When interfacial Se occupying the As site at the Pt(001)/GaAs(001) contact (1.56×10¹⁴ per cm²) is calculated with HSE06 (remark: a lone dopant may differ; an idealized interface; the same calculation in r2SCAN failed its lab check on Si and Ge), the n-type SBH is 0.87 eV and the p-type SBH is 0.48 eV.

We ran r2SCAN with HSE06 band edges on Pd2Si on GaAs (110) (remark: this method failed a lab check: a barrier's change between two contacts on one III–V crystal; this method failed a lab check: a barrier's change between two nitrides or other such compounds on Si or Ge) and found that its Ec − EF at the interface is 0.72 eV and its EF − Ev at the interface is 0.50 eV.

When the tetragonal TaO2 (100)/orthorhombic AlGaN2 (100) [wurtzite (11-20)] interface is calculated with r2SCAN+rVV10 with HSE06 band edges (remark: this method failed a lab check: a barrier's change between two metals on one substrate), the Ec − EF at the interface is 1.31 eV and the EF − Ev at the interface is 3.08 eV.

When NiSi2 on InAs (001) is calculated with r2SCAN with HSE06 band edges (remark: this method failed a lab check: a barrier's change between two contacts on one III–V crystal; this method failed a lab check: a barrier's change between two nitrides or other such compounds on Si or Ge), the Ec − EF at the interface is -0.466 eV and the EF − Ev at the interface is 0.715 eV.

We ran r2SCAN+rVV10 with HSE06 band edges on Ir(111) on ZrSiO4(100) (zircon structure) and found that its Ec − EF at the interface is 2.54 eV.

We ran r2SCAN+rVV10 with HSE06 band edges on a film of Cd (0001) on CaWO4 (001) and found that its Ec − EF at the interface is 0.874 eV.

When the cubic Ir (100)/cubic BaSnO3 (100) interface is calculated with r2SCAN+rVV10 with HSE06 band edges (remark: this method failed a lab check: a barrier's change between two metals on one substrate), the Ec − EF at the interface is -0.601 eV and the EF − Ev at the interface is 3.19 eV.

We ran r2SCAN with HSE06 band edges on LuSi on Si (110), with segregated Pt (remark: this method failed its lab check) and found that its Ec − EF at the interface is 0.61 eV and its EF − Ev at the interface is 0.50 eV.

When a film of TiN (001) on Si-terminated La2SiO5 (010) is calculated with r2SCAN+rVV10 with HSE06 band edges, the Ec − EF at the interface is 1.20 eV.

We ran r2SCAN+rVV10 with HSE06 band edges on W(110) on HfO2(001) (baddeleyite structure) and found that its Ec − EF at the interface is 1.53 eV.

We ran HSE06 on C_Si at the Ti5Si3(10-11)/Si(001) interface (1.69×10¹⁴ per cm²) (remark: another sort of site lies lower; a lone dopant may differ; an idealized interface; the same calculation in r2SCAN failed its lab check) and found that its n-type SBH is 0.17 eV and its p-type SBH is 0.98 eV.

We ran r2SCAN with hybrid band edges on the Si0.7Ta0.3O2.15/Ge insulator-semiconductor interface (remark: a learned potential made the glass; this method failed its lab check) and found that its CBO (Si0.7Ta0.3O2.15 relative to Ge) is 2.737 eV and its VBO (Ge relative to Si0.7Ta0.3O2.15) is 4.68 eV.